Calculated properties

a cubic GaAs (110)/tetragonal AlInP2 (100) [zincblende (110)] junction was studied in r2SCAN+rVV10, where its interfacial separation energy per unit area equals 1.96 J/m^2, its shortest interatomic distance across the interface equals 2.36 Å and its interface dipole equals -0.06 eV. Within DFT (r2SCAN), Y3Zn2Al9 (Immm) is found to have a spectral extent of optical hyperbolicity of 0.00 eV and an absorptive part ε2 of the interband dielectric function averaged from 800 to 2500 nm of 47. the Sr0.5Ca0.5TiO3/CaTiO3 heterojunction (substrate: SrTiO3(001)) was studied in a dielectric-dependent hybrid + SOC (remark: this method failed a lab check: barrier for electrons), where its ΔEc (second layer relative to the first layer) equals 0.034 eV. La2Mn2O3Se2 (I4/mmm) was studied in DFT (r2SCAN), where its heat of formation equals -2.55 eV/atom. Ni3Zn4 (P63/m) was studied in DFT (r2SCAN), where its product of resistivity and electron mean free path along the least favourable axis equals 11.7 ×10⁻¹⁶ Ω m². Within r2SCAN + SOC, TiFeNiSn (F-43m) is found to have an orbital moment μL of Ni for spins parallel to the c axis of 0.012 μ_B and a Ni orbital magnetic moment (spin quantization axis along a) of 0.004 μ_B. PmPaSe4 (C2/m) was studied in r2SCAN+rVV10, where its electric field gradient (EFG) Vzz at protactinium nuclei equals 21.3 ×10²¹ V/m² and its asymmetry parameter of the electric field gradient at Pa equals 0.28. K2CdSb(SH)S3(010) surface (P-1) (top layer K, then K and S, from the bulk band edges) was studied in r2SCAN+rVV10, where its surface ionization potential (IP) equals 4.57 eV. Within DFT (r2SCAN), Mg22SnTe24(111) surface (Pmm2) is found to have a surface energy σ of 0.49 J/m^2. Na2CuAsS4 (I-42m) (lattice fixed to that of Na2CuSbS4) was studied in GW (G0W0@HSE06), where its theoretical direct band gap equals 2.494 eV. Within r2SCAN with HSE06 band edges, N on S's site in Cu2CdGeSe2S2 (C2) (in the growth that favours it most) is found to have a formation energy ΔEf with the Fermi level at the center of the bandgap of 2.56 eV. Within DFT-PBEsol, Ti4ZrCu (P4/mmm) is found to have a volume of 16.7 Å³/atom.